Simulation summary

With r2SCAN meta-GGA, we obtain for Sr3Re2O9 (R-3m) a hyperbolic bandwidth of 0.00 eV and an average interband ε₂ between 800 and 2500 nm of 7.3.
Calculations on Y6Mg5Au (Cmmm, #65) with r2SCAN meta-GGA yield a hyperbolic bandwidth of 0.00 eV and an average interband ε₂ between 800 and 2500 nm of 26.
With r2SCAN meta-GGA, we obtain for La6SnGe (P4/mmm) a hyperbolic bandwidth of 0.00 eV and an average interband ε₂ between 800 and 2500 nm of 42.
With r2SCAN meta-GGA, we obtain for Ra3Al2Ge2 (Immm, #71) a hyperbolic bandwidth of 0.24 eV and an average interband ε₂ between 800 and 2500 nm of 10.
With r2SCAN meta-GGA, we obtain for NbPdAl (I4mm, #107) a hyperbolic bandwidth of 0.00 eV and an average interband ε₂ between 800 and 2500 nm of 31.
With r2SCAN meta-GGA, we obtain for ErCo4B (P6/mmm, #191) a hyperbolic bandwidth of 0.00 eV and an average interband ε₂ between 800 and 2500 nm of 48.
Calculations on CuAu2ZnGa (P2_1/m, #11) with r2SCAN meta-GGA yield a hyperbolic bandwidth of 0.00 eV and an average interband ε₂ between 800 and 2500 nm of 57.
With r2SCAN meta-GGA, we obtain for Ag4Zn5Ga2 (P2/m, #10) a hyperbolic bandwidth of 0.00 eV and an average interband ε₂ between 800 and 2500 nm of 64.
Calculations on Mg2PtBi (P4/mmm, #123) with r2SCAN meta-GGA yield a hyperbolic bandwidth of 0.00 eV and an average interband ε₂ between 800 and 2500 nm of 39.
With r2SCAN meta-GGA, we obtain for ScAl5 (Cmmm, #65) a hyperbolic bandwidth of 0.00 eV and an average interband ε₂ between 800 and 2500 nm of 57.
With r2SCAN meta-GGA, we obtain for Ba2Au6InSi (R-3m, #166) a hyperbolic bandwidth of 0.00 eV and an average interband ε₂ between 800 and 2500 nm of 37.
Calculations on La4RuZn2 (C2/m) with r2SCAN meta-GGA yield a hyperbolic bandwidth of 0.00 eV and an average interband ε₂ between 800 and 2500 nm of 46.
Calculations on BaAgAu2Zn2 (P-3m1, #164) with r2SCAN meta-GGA yield a hyperbolic bandwidth of 0.00 eV and an average interband ε₂ between 800 and 2500 nm of 33.
With r2SCAN meta-GGA, we obtain for Er2Rh3Si (R-3m) a hyperbolic bandwidth of 0.00 eV and an average interband ε₂ between 800 and 2500 nm of 33.
With r2SCAN meta-GGA, we obtain for MgIn3Sn4 (P4/mmm, #123) a hyperbolic bandwidth of 0.00 eV and an average interband ε₂ between 800 and 2500 nm of 66.
Calculations on Sc4GeN3 (P6_3/mmc, #194) with r2SCAN meta-GGA yield a hyperbolic bandwidth of 0.00 eV and an average interband ε₂ between 800 and 2500 nm of 25.
With r2SCAN meta-GGA, we obtain for Y3PdPtAgIn3 (P-6, #174) a hyperbolic bandwidth of 0.00 eV and an average interband ε₂ between 800 and 2500 nm of 26.
Calculations on ScPd2Zn3 (P6/mmm, #191) with r2SCAN meta-GGA yield a hyperbolic bandwidth of 0.00 eV and an average interband ε₂ between 800 and 2500 nm of 25.
With r2SCAN meta-GGA, we obtain for YZn2In (Pmma, #51) a hyperbolic bandwidth of 0.00 eV and an average interband ε₂ between 800 and 2500 nm of 41.
With r2SCAN meta-GGA, we obtain for Sr3Pt4Al4 (Cmcm, #63) a hyperbolic bandwidth of 0.00 eV and an average interband ε₂ between 800 and 2500 nm of 43.
Calculations on Ni2PtSi4 (R-3m, #166) with r2SCAN meta-GGA yield a hyperbolic bandwidth of 0.00 eV and an average interband ε₂ between 800 and 2500 nm of 16.
With r2SCAN meta-GGA, we obtain for Ba2CuIn7 (P-4m2, #115) a hyperbolic bandwidth of 0.00 eV and an average interband ε₂ between 800 and 2500 nm of 27.
With r2SCAN meta-GGA, we obtain for Ca4InGa2 (R-3m, #166) a hyperbolic bandwidth of 0.00 eV and an average interband ε₂ between 800 and 2500 nm of 34.
Calculations on EuNi2Si2N (I4/mmm, #139) with r2SCAN meta-GGA yield a hyperbolic bandwidth of 0.00 eV and an average interband ε₂ between 800 and 2500 nm of 27.